Simulation summary

crystal, symmetry, system, method, remark, result
TlI (010) with a CaSb2O6 (10-11) overlayer, -, -, r²SCAN+rVV10 with HSE06 band edges, -, valence offset (film less substrate) -2.92 eV
Ni4Y3Ca3, #38, -, r²SCAN, -, states at the Fermi level per eV per atom of its element (Ca 3d) 0.47; states at the Fermi level per eV per atom of its element (Y 4d) 0.79; states at the Fermi level per eV per atom of its element (Ni 3d) 0.37
MnZnTe2, #160, -, r²SCAN + SOC, -, magnetic anisotropy constant 0.093 MJ/m³; magnetic anisotropy energy 0.069 meV per magnetic atom
AuPdZr4, #123, -, r²SCAN, -, computed band gap 0.00 eV
In3CuLa4, #25, -, PET-OMat-S (machine-learned potential), -, lowest optical phonon at the zone centre (negative if imaginary) 21.81 cm⁻¹
Sr2MgRhZn6, R-3m, -, r²SCAN, -, nearest neighbours (Rh–Zn) 2.44 Å; nearest neighbours (Mg–Rh) 2.58 Å; nearest neighbours (Sr–Zn) 3.30 Å
ZrCoIrSn, F-43m, -, r²SCAN, -, plasma frequency 0.30 eV; rms Fermi velocity 1.62 ×10⁵ m/s; resistivity times mean free path 985 ×10⁻¹⁶ Ω m²; spin polarisation of current 100 %
ZnPd3Al2, #123, lattice fixed to that of Mg2Pd3Zn, r²SCAN+SOC, -, density of states within about 0.2 eV of the Fermi level 0.408 states/eV per atom
BiOI (001)/GaAs (100) interface, -, -, r²SCAN+rVV10, -, work of separation 0.34 J/m²; shortest distance across 3.34 Å
CaFe2O4-type magnesium aluminum oxide, -, Al_i, r²SCAN with HSE06 band edges, further charges may be stable, transition level above valence band (+3/+2) 4.75 eV; transition level below conduction band (+3/+2) 2.39 eV; transition level above valence band (+2/+1) 5.88 eV; transition level below conduction band (+2/+1) 1.25 eV; transition level above valence band (+1/0) 7.11 eV; transition level below conduction band (+1/0) 0.02 eV
γ-tantalum oxide nitride, -, "Co_Ta, 4i position, fractional coordinates 0.19, 0, 0.8", r²SCAN with HSE06 band edges, -, zero phonon line (electron capture at charge -1) 1.85 eV; relaxation energy (electron capture at charge -1) 0.54 eV; mean phonon energy (electron capture at charge -1) 78 meV; lower bound on the Huang Rhys factor (electron capture at charge -1) 6.9; classical barrier to nonradiative capture (electron capture at charge -1) 0.79 eV; emission peak if radiative (electron capture at charge -1) 1.31 eV
GaCu3Pt2, #25, -, r²SCAN, -, mean Bader charge (Pt) -0.65 e; mean Bader charge (Cu) 0.22 e; mean Bader charge (Ga) 0.64 e
AlZnPS, #160, -, r²SCAN, signs depend on the cell's orientation, Pockels coefficient (r33) -1.09 pm/V; Pockels coefficient (r22) 1.09 pm/V; Pockels coefficient (r51) 1.01 pm/V; Pockels coefficient (r13) 0.93 pm/V
Ba6Sb3O, #36, -, r²SCAN+rVV10, -, volume 43.7 Å³/atom
Mg2SrGe2, #139, -, PET-OMat-S (machine-learned potential), -, elastic constant C44 30.07 GPa; highest zone-centre vibration of the computed cell 259.2 cm⁻¹; Poisson's ratio (Hill average) 0.233; longitudinal speed of sound in a polycrystal 4.550 km/s; transverse speed of sound in a polycrystal 2.684 km/s; elastic Debye temperature 307.9 K
AlCr4, -, "(110) thin film, slab thickness ca. 9 Å, Miller indices {310} in the underlying cubic lattice, Mn substitution at the outermost Cr positions", DFT-LDA, doubtful, net moment 0.34 μB/atom
KLiU2S5, I4/mcm, -, r²SCAN, -, mean Bader basin volume (K) 21.0 Å³; mean Bader basin volume (Li) 3.5 Å³; mean Bader basin volume (U) 18.9 Å³; mean Bader basin volume (S) 28.5 Å³
SnAg6Mg(101) surface, #123, -, r²SCAN, -, work function 4.11 eV
PtSeTe, #12, -, r²SCAN+D3(BJ), -, lowest optical phonon at the zone centre (negative if imaginary) 76.34 cm⁻¹
Ga3Cu on an Al2O3 substrate, -, -, r²SCAN, a learned potential made the glass; this method failed a lab check: effective work function on HfO₂, effective work function 3.86 eV
Pt2BaO6, #162, -, r²SCAN+rVV10, -, net moment 0.00 μB/atom
In4AlGaN6, Pm, -, r²SCAN, -, hole mass (harmonic mean over directions) 0.206 m_e; highest zone-centre vibration of the computed cell 682.6 cm⁻¹; energy of mixing from In2GaN3 and In2AlN3 in the Pm structure 0.945 meV/atom
ordered Hg0.5Zn0.5Se, #33, H_i, HSE, -, transition level above valence band (+1/0) 1.07 eV; transition level below conduction band (+1/0) 0.00 eV
Co2NiSe4, #227, -, r²SCAN, -, states at the Fermi level per eV per atom of its element (Ni 3d) 0.62; states at the Fermi level per eV per atom of its element (Co 3d) 0.38; states at the Fermi level per eV per atom of its element (Se 4p) 0.26
Ta2Te3 (20-1)/TiSe (10-10) interface, -, -, r²SCAN+rVV10, -, work of separation 0.35 J/m²; shortest distance across 3.14 Å; contact potential 0.78 eV
Co2Ru3Ni, #38, -, r²SCAN, -, volume 12.3 Å³/atom
Ca4N2S, Cmcm, electrons, HSE06 + SOC, -, highest power factor over relaxation time (300 K) 2.4 ×10¹⁰ W/(m K² s); highest power factor over relaxation time (600 K) 6.7 ×10¹⁰ W/(m K² s); highest power factor over relaxation time (900 K) 12 ×10¹⁰ W/(m K² s)
B2 PdY, -, -, r²SCAN, doubtful: two programs disagree under PBEsol, density of states within about 0.2 eV of the Fermi level 0.555 states/eV per atom; mean Fermi velocity 7.865 10⁵ m/s; energy relative to the Cmcm structure 36.46 meV/atom
MoFeNi14, P4/mmm, "neutral Fe-on-Ni antisite (site 4 of 5), 32-atom cell, from the pure elements", MACE-MPA-0 (machine-learned potential), -, defect formation energy 0.15 eV
strontium hydrogen selenite, #2, -, HSE, -, computed band gap 5.79 eV
ZnMg5Se2Te4, #156, -, PET-OMAD-S (machine-learned potential), -, energy of formation -0.86 eV/atom
Ba4Au2In, Cmmm, -, r²SCAN, -, absorption of a small sphere in water (400 to 700 nm) 35 μm²/μm³; absorption of a small sphere in water (700 to 1350 nm) 8.8 μm²/μm³